Computed values

TiSSe [Cmc2$_{1}$] was studied in PBEsol+DMFT, where its linear specific heat coefficient γ equals 1.515 mJ/(mol K²).
HfPtNi$_{2}$ [P4/mmm] (keeping the HfPtPd$_{2}$ lattice) was studied in PBEsol+DMFT, where its linear specific heat coefficient γ equals 3.728 mJ/(mol K²).
Ba$_{2}$CuO$_{3}$ [Immm] (uniaxial strain ∥ [010]: -2.4%) was studied in PBEsol+DMFT, where its linear specific heat coefficient γ equals 2.076 mJ/(mol K²).
RuFeP2 [Pmc21] was studied in PBEsol+DMFT, where its linear specific heat coefficient γ equals 8.164 mJ/(mol K²).
Within PBEsol+DMFT, AlPd2Cu [Fm-3m] is found to have a linear specific heat coefficient γ of 3.320 mJ/(mol K²).
Within PBEsol+DMFT, BaTa3NbO6 [Pmmm] is found to have a linear specific heat coefficient γ of 6.16 mJ/(mol K²).
Within PBEsol+DMFT, Mn$_{3}$Fe$_{2}$Ni$_{2}$ [Imm2] (pressure: 20 GPa) is found to have a linear specific heat coefficient γ of 36.603 mJ/(mol K²).
Within PBEsol+DMFT, Co$_{12}$Cu$_{3}$Pd [P$\bar{6}$m2] is found to have a linear specific heat coefficient γ of 242.2 mJ/(mol K²).
Within PBEsol+DMFT, Ti$_{2}$InB$_{6}$ [R$\bar{3}$m] is found to have a linear specific heat coefficient γ of 4.797 mJ/(mol K²).
Within PBEsol+DMFT, MoP$_{2}$ [Cmc2$_{1}$] is found to have a linear specific heat coefficient γ of 1.416 mJ/(mol K²).
Nb3Ag [Pm-3n] was studied in PBEsol+DMFT, where its linear specific heat coefficient γ equals 22.424 mJ/(mol K²).
Within PBEsol+DMFT, FeAuBi4 [P2/m] (on the lattice of FeAuSb4) is found to have a linear specific heat coefficient γ of 8.790 mJ/(mol K²).
ordered Ta$_{1.5}$Nb$_{1.5}$Te [R32] (1:1 superlattice) was studied in PBEsol+DMFT, where its linear specific heat coefficient γ equals 5.424 mJ/(mol K²).
Within PBEsol+DMFT, CsCo$_{2}$P$_{2}$ [I4/mmm] (uniaxial strain ∥ [001]: -1.6%) is found to have a linear specific heat coefficient γ of 7.645 mJ/(mol K²).
Within PBEsol+DMFT, Hf$_{2}$Mo$_{2}$C$_{3}$N [Pmmm] is found to have a linear specific heat coefficient γ of 5.752 mJ/(mol K²).
Within PBEsol+DMFT, orthorhombic MnAl$_{6}$ (-2.25% uniaxial deformation along [001], cell otherwise fixed) is found to have a linear specific heat coefficient γ of 5.411 mJ/(mol K²).
Within PBEsol+DMFT, Y$_{2}$Fe$_{3}$CoGe$_{4}$ [C222] is found to have a linear specific heat coefficient γ of 27.68 mJ/(mol K²).
Within PBEsol+DMFT, ordered Cr$_{4}$In$_{0.5}$Ga$_{0.5}$ [P4/m] (strained +1.5% in shear between [110] and [001]) is found to have a linear specific heat coefficient γ of 13.110 mJ/(mol K²).
LaRhSn$_{3}$ [I4mm] was studied in PBEsol+DMFT, where its linear specific heat coefficient γ equals 4.120 mJ/(mol K²).
Within PBEsol+DMFT, Co$_{7}$Rh [Imm2] is found to have a linear specific heat coefficient γ of 104.72 mJ/(mol K²).
Ru$_{2}$Ga$_{3}$ [I4/mmm] (uniaxial strain ∥ [100]: -0.75%) was studied in PBEsol+DMFT, where its linear specific heat coefficient γ equals 4.370 mJ/(mol K²).
The (110) surface of Zr5Fe4Co [P4/mmm] (4.4 Å film) was studied in PBEsol+DMFT, where its linear specific heat coefficient γ equals 82.90 mJ/(mol K²).
BaSrNb$_{2}$O$_{6}$ [Fm$\bar{3}$m] (pressure: 7.5 GPa) was studied in PBEsol+DMFT, where its linear specific heat coefficient γ equals 7.65 mJ/(mol K²).
Within PBEsol+DMFT, Pt2Mo-type VNi2 [Immm] is found to have a linear specific heat coefficient γ of 8.586 mJ/(mol K²).